Task: estimate the HSE result for Ba₂VS₄ [P2₁/m, No. 11].
Answer: total magnetic moment per formula unit 1.00 Bohr magnetons

Task: estimate the r²SCAN result for ZnTe [F-43m].
Answer: net magnetic moment 0.00 μB per formula unit

Q: What does HSE give for AlIrTeO₆ [P4̄2₁m, No. 113]?
A: The magnetic moment per formula unit is 0.00 μB.

Q: What does GGA-PBEsol give for Mn₂Fe₃Pt₃ [R3̄m, No. 166] (remark: not the ground state)?
A: The total magnetic moment per formula unit is 16.04 Bohr magnetons.

Task: estimate the r²SCAN+rVV10 result for NaCu₂ThCl₈ [P1̄, No. 2].
Answer: magnetic moment per formula unit 0.00 μB

Q: What does r²SCAN give for 1T-ZrSe2 [P-3m1]?
A: The magnetic moment per formula unit is 0.00 μB.

Q: What does r²SCAN+rVV10 give for ScNbN₂ [P4/mmm, No. 123]?
A: The magnetic moment is 0.00 μB/formula unit.

Q: What does r²SCAN+U give for RbAgNi₂F₆ [R32, No. 155]?
A: The total spin moment per formula unit is 0.00 μB.

Task: estimate the GGA-PBE result for L12 PdNi₃.
Answer: magnetic moment per formula unit 2.41 μB

Q: What does HSE06+D3 give for Cu(OH)Br [P2₁/c, No. 14]?
A: The total spin moment per formula unit is 0.00 μB.

Q: What does r²SCAN give for Lu₅Co₄Si₁₄ [P2₁/c, No. 14]?
A: The magnetic moment per formula unit is 1.23 μB.

Q: What does r²SCAN give for Co₂GaGe [Fm3̄m, No. 225]?
A: The total magnetic moment per formula unit is 1.45 Bohr magnetons.